When ThSe₂ in P6̄2m is calculated with DFT-r2SCAN, the modulus of rigidity is 35 GPa and the modulus of elasticity in tension is 94 GPa.

We ran DFT-r2SCAN on VWP2 in P-3m1 and found that its modulus of rigidity is 156 GPa, its modulus of elasticity in tension is 376 GPa, its Poisson coefficient is 0.21, its calculated density is 8.92 g cm⁻³, its incompressibility K is 210 GPa and its universal anisotropy index A^U is 0.79.